First-principles data

formula	space group	method	remark	total magnetic moment per formula unit [μB]
FeHf2N	#166	PBEsol+SOC	another spin order may be lower	0.98
PbS2Ta	#194	r²SCAN	-	0.00
Al5As4LiSeTe	#26	r²SCAN+rVV10	-	0.00
Na2FeRuS6	R-3	LDA	another spin order may be lower	2.17
Ac3SbSe3	C2	r²SCAN+rVV10	-	0.00
B8CrFeLa2	#38	r²SCAN	another spin order may be lower	2.03
F7RbW	#186	GGA-PBE	-	0.00
K3BiBr6	P21/c	r²SCAN+rVV10	-	0.00
AcAu5	#191	r²SCAN	-	0.00
K2MnCl5	P4/mmm	r²SCAN+U	-	0.00
Al12Re	#204	r²SCAN	-	0.00
sodium ferrite	#12	PW91+U	-	0.00
Mo9Si	C2/m	r²SCAN	-	0.00
Ge3Si	#156	r²SCAN+rVV10	-	0.00
Co2F8LaNa	#97	r²SCAN	another spin order may be lower	6.0
D019 Co3W	-	GGA-PBEsol	other calculations of this phase find no net moment	0.77